Simulation summary

r²SCAN run on Mn₂Tm [P6₃/mmc] finished: total magnetic moment without the 4f contribution = 0.00 μB per formula unit
r²SCAN run on Sm2US5 [Pnma] finished: total magnetic moment without the 4f contribution = 2 μB per formula unit, magnetization excluding 4f moments = 0.13 T